First-principles data

RuRhGa2 [Fm-3m], (111) surface, ending in half a plane of Rh over Ga | DFT (r2SCAN) | WF 4.8 eV